Calculations on T′-lanthanum copper oxide in I4/mmm, no. 139 with GGA-PBEsol yield a unit cell volume (Z = 2) of 196.5 Å³. With r²SCAN, we obtain for monoclinic AlGe2NaO6 in C2, no. 5 a volume of the unit cell of 439.6 Å³, a number of atoms in the cell of 40 and a volume per atom of 10.99 Å³. Calculations on rutile vanadium(IV) oxide with LDA yield a conventional cell volume of 55.97 Å³ and a number of formula units Z of 2. Calculations on cubic Cd2Sb2O7 (cadmium pyroantimonate) in Fd-3m, no. 227 with r²SCAN+rVV10 yield a unit cell volume (88 atoms) of 1083 Å³ and a volume per atom of 12.31 Å³. Calculations on hexagonal AuLiSn in P6_3/mmc, no. 194 with GGA-PBEsol yield a cell volume V (Z = 2) of 114.0 Å³. Calculations on monoclinic I8Pb3Tl2 in C2/m, no. 12 with r²SCAN+rVV10 yield a volume of the conventional unit cell of 1183 Å³, a number of formula units Z of 2 and a volume per atom of 45.51 Å³. With r²SCAN, we obtain for monoclinic C3Ge4Si3Sn2 in Cm, no. 8 a cell volume V (Z = 2) of 431.8 Å³. Calculations on trigonal CaO6Ru2 in P-31m, no. 162 with GGA-PBEsol yield a cell volume V of 111.4 Å³ and a number of formula units Z of 1. Calculations on rhombohedral HgSe2Zn in R3m, no. 160 with LDA yield a cell volume (hexagonal axes, 12 atoms) of 301.2 Å³. With r²SCAN, we obtain for hexagonal PSbTiZr in P6_3mc, no. 186 a unit cell volume of 157.1 Å³ and a number of formula units Z of 2. With optB88-vdW, we obtain for monoclinic WO3 in P21/c a unit cell volume of 423.4 Å³ and a number of atoms in the cell of 32. Calculations on Ba4SrCaN2Bi2 in Cmmm with SevenNet-0 (machine-learned potential) yield a conventional cell volume of 655.5 Å³, a number of formula units Z of 2 and a volume per atom of 32.77 Å³. With r²SCAN+rVV10, we obtain for cubic Co3FeMn4 in Im-3m, no. 229 (remark: doubtful) a unit-cell volume of 185.5 Å³ and a number of atoms in the cell of 16. With r²SCAN, we obtain for tetragonal HfN3NbTi in I4mm, no. 107 a volume of the conventional unit cell of 129.2 Å³ and a number of atoms in the cell of 12. Calculations on Hf2CoNi2PtSi4 in Cm with GGA-PBEsol yield a conventional cell volume of 275.7 Å³ and a number of formula units Z of 2. With GGA-PBEsol, we obtain for tetragonal CrKLiO4 in I-4, no. 82 a unit cell volume (Z = 2) of 242.7 Å³ and a volume per atom of 17.34 Å³.